Task: estimate the r2SCAN meta-GGA result for fluorite-type BaF2.
Answer: high-frequency dielectric constant ε_∞ 2.28
In the lab, BaF2 (Fm-3m) shows an electronic permittivity of 2.16.

Q: What does r2SCAN meta-GGA give for ScZr2O5Br [P2_1/c]?
A: The high-frequency dielectric constant ε_∞ is 4.61.

Q: What does r2SCAN meta-GGA give for Ga6S7 [P-3m1]?
A: The high-frequency dielectric constant ε_∞ is 5.66, the lowest zone-centre optical mode frequency is 7 cm^-1 and the highest Γ-point phonon frequency including LO–TO splitting is 452 cm^-1.

Task: estimate the r2SCAN meta-GGA result for RbAgAu2Te2 [C2/m].
Answer: high-frequency dielectric constant ε_∞ 6.50